First-principles data

DFT-r2SCAN gives BaNi2Ga3 (space group Cmcm) an elastic constant (C11) of 140 GPa, an elastic constant (C12) of 67.1 GPa, an elastic constant (C13) of 44.9 GPa, an elastic constant (C22) of 152 GPa, an elastic constant (C23) of 67.0 GPa and an elastic constant (C33) of 175 GPa.

DFT-r2SCAN gives AuTa2S4 (gold tantalum sulfide) (space group #44) an elastic constant (C44) of 6.5 GPa, an elastic constant (C55) of 58.1 GPa and an elastic constant (C66) of 10.4 GPa.

DFT-r2SCAN predicts that LaYO3 (lanthanum yttrium oxide) (space group #73) has an elastic constant (C11) of 185 GPa, an elastic constant (C12) of 103 GPa, an elastic constant (C13) of 106 GPa, an elastic constant (C22) of 191 GPa, an elastic constant (C23) of 107 GPa and an elastic constant (C33) of 194 GPa.

r2SCAN+rVV10 gives VS2 (vanadium sulfide) (space group #160) an elastic constant (C11) of 184 GPa, an elastic constant (C12) of 54.9 GPa, an elastic constant (C44) of 12.5 GPa and an elastic constant (C14) of 2.7 GPa.

r2SCAN+rVV10 predicts that Ba2GdInSe5 (barium gadolinium indium selenide) (space group #36) has an elastic constant (C11) of 88.8 GPa, an elastic constant (C12) of 23.6 GPa, an elastic constant (C13) of 32.5 GPa, an elastic constant (C22) of 53.8 GPa, an elastic constant (C23) of 27.8 GPa and an elastic constant (C33) of 60.2 GPa.

DFT-r2SCAN predicts that Na2HgPb intermetallic (space group #216) has an elastic constant (C11) of 36.3 GPa, an elastic constant (C12) of 25.7 GPa and an elastic constant (C44) of 21.2 GPa.

r2SCAN+rVV10 gives PbMo2O5(SeO3)2 (space group #2) an elastic constant (C44) of 31.4 GPa, an elastic constant (C55) of 22.0 GPa, an elastic constant (C66) of 23.9 GPa, an elastic constant (C14) of 4.6 GPa, an elastic constant (C15) of 9.9 GPa and an elastic constant (C16) of 10.7 GPa.

DFT-r2SCAN gives Ti3Zn5 intermetallic (space group #65) an elastic constant (C44) of 74.6 GPa, an elastic constant (C55) of 77.8 GPa and an elastic constant (C66) of 89.0 GPa.

DFT-r2SCAN predicts that ScPt2In7 (space group I4/mmm) has an elastic constant (C11) of 141 GPa, an elastic constant (C12) of 49.7 GPa, an elastic constant (C13) of 66.7 GPa, an elastic constant (C33) of 133 GPa, an elastic constant (C44) of 33.9 GPa and an elastic constant (C66) of 32.3 GPa.

DFT-r2SCAN predicts that Mg2MnGaN4 (magnesium manganese gallium nitride) (space group #31) has an elastic constant (C44) of 80.2 GPa, an elastic constant (C55) of 68.5 GPa and an elastic constant (C66) of 47.5 GPa.

r2SCAN+rVV10 gives Y6Si2SbTe3 (space group #12) an elastic constant (C46) of -7.9 GPa.

In the lab, AgGaS2 (I-42d) shows a C11 of 87.9 GPa (chalcopyrite, Brillouin scattering), a C12 of 58.4 GPa (tetragonal, single crystal, 298 K), a C13 of 59.2 GPa (chalcopyrite, Brillouin scattering), a C33 of 75.8 GPa (tetragonal, single crystal, 298 K), a C44 of 24.1 GPa (chalcopyrite, Brillouin scattering) and a C66 of 30.8 GPa (chalcopyrite, Brillouin scattering). DFT-r2SCAN gives chalcopyrite AgGaS2 (space group I-42d) an elastic constant (C11) of 90.0 GPa, an elastic constant (C12) of 60.2 GPa, an elastic constant (C13) of 59.5 GPa, an elastic constant (C33) of 79.4 GPa, an elastic constant (C44) of 24.2 GPa and an elastic constant (C66) of 33.0 GPa.